First-principles data

Pd3TlH (Pm-3m) | r2SCAN | Cel 0.5 J/(mol K)
Au (Fm3̄m) | r2SCAN | Cel 0.2 J/(mol K)
LaRh₃B₂ (P6/mmm) | r2SCAN | Cel 1.8 J/(mol K)
shandite Co₃In₂S₂ | r2SCAN | Cel 0.7 J/(mol K)